r²SCAN predicts that a dilute Cu solute in CaAu₃Ga in Pa3̄ (remark: it replaces Ga) has an enthalpy of solution at saturation of 0.15 eV and a volume difference relative to the pure host of 1.5 Å³ per solute atom.
HSE06 gives Ir₂BiAsS₂ in P2₁ a unit cell dimension a of 5.969 Å, a b-axis lattice constant of 5.970 Å, a c-axis length of 5.999 Å, a density of 11.39 g/cm³, a mean nearest-neighbour distance of 2.403 Å and a cell angle beta (conventional cell) of 91.83 degrees.